First-principles data

Compound  Space group  Case  Functional  Remark  Result
Sr2FeReO6  C2/m  -  r2SCAN+U  -  percentage lattice strain Δa/a at 1% volume dilatation 0.28; relative change in lattice constant b (%) for a volume expansion of 1% 0.33; percent expansion of the c axis for 1% volume expansion 0.32
CrMoSiO$_{6}$  P4$_{2}$nm  -  r2SCAN+U shifted to the HSE06 gap  -  long-wavelength refractive index 2.39; clamped-ion dielectric permittivity ε(∞) 5.69; n(589 nm) 2.57; birefringence in the long-wavelength limit 0.105; birefringence Δn at 589 nm 0.064; direct optical absorption onset E$_{onset}$ at 1 μm⁻¹ 2.42 eV
NbCoGe  P6$_{3}$mc  (11$\bar{2}$0) surface, slab thickness = 6.0 Å  r2SCAN  -  surface energy 2.4 J m⁻²
witherite (barium carbonate)  -  N-for-O substitution, 4c site at fractional coordinates (0.09, 0.25, 0.6), growth optimized for forming this defect  r2SCAN with HSE06 band edges  further charges may be stable  energy of formation for net charge 0 with the electron chemical potential at the VBM 2.08 eV; energy of formation for net charge -1 with the electron chemical potential at the VBM 5.22 eV
Fe$_{13}$Ga$_{3}$  Amm2  -  PET-OMat-S (machine-learned potential)  -  mean atomic volume 12 Å3/atom
P-6m2 TaN(11-20) on R-3c Fe2O3(0001)  -  -  r2SCAN+rVV10 with HSE06 band edges  this method failed a lab check: a barrier's change between two metals on one substrate  n-type Schottky barrier height 0.903 eV; p-type Schottky barrier height 2.54 eV
ordered Ba$_{0.5}$Sr$_{0.5}$In$_{3}$  Pmm2  -  r2SCAN  -  ε$_{2}$^inter(0.5 eV) 55; ε$_{2}$^inter(0.75 eV) 47; ε$_{2}$^inter(1 eV) 32; ε$_{2}$^inter(1.25 eV) 27; ε$_{2}$^inter(1.5 eV) 24; ε$_{2}$^inter(2 eV) 24
V$_{3}$Mn$_{4}$Si  R$\bar{3}$m  [1$\bar{1}$00] axis strained uniaxially by -2%  PBEsol  -  density of states N(E) averaged over approximately E$_{F}$ ± 0.2 eV 0.599 states/eV per atom; spin polarization near E$_{F}$ -38.50 %; largest on-site spin moment 0.503 Bohr magnetons; total energy per atom referenced to zero strain 4.851 meV atom⁻¹; uniaxial stress σ (positive in tension) -6.920 GPa
EuAl$_{2}$Ge$_{2}$  P$\bar{3}$m1  -  r2SCAN  -  number of electrons in occupied 5d states per Eu atom 1.6; occupied Eu 5d band centre relative to E$_{F}$ -3.43 eV; number of electrons in occupied 4f states per Eu atom 6.9; occupied Eu 4f band centre relative to E$_{F}$ -0.32 eV; number of electrons in occupied 3p states per Al atom 1.8; occupied Al 3p band centre relative to E$_{F}$ -4.60 eV
CsTiP$_{2}$S$_{8}$  Cc  -  r2SCAN+rVV10  -  number of electrons in occupied 5p states per Cs atom 6.0; normalized first moment of the occupied Cs 5p projected density of states about the VBM -7.32 eV; number of electrons in occupied 3d states per Ti atom 2.6; normalized first moment of the occupied Ti 3d projected density of states about the VBM -2.39 eV; number of electrons in occupied 3p states per P atom 2.8; number of electrons in occupied 3p states per S atom 4.5
ordered Sn$_{0.25}$Ge$_{0.75}$Te  Pmn2$_{1}$  (110) surface, outermost layer a half-occupied layer of Te, subsurface Ge, from the bulk band edges  r2SCAN+rVV10  -  surface ionisation energy 4.5 eV
SrZnGe  P6$_{3}$/mmc  -  r2SCAN  -  4d-projected local density of states at the Fermi level per eV per strontium atom 0.24; 3d-projected local density of states at the Fermi level per eV per zinc atom 0.003; 4s-projected local density of states at the Fermi level per eV per germanium atom 0.001; 4p-projected local density of states at the Fermi level per eV per germanium atom 0.086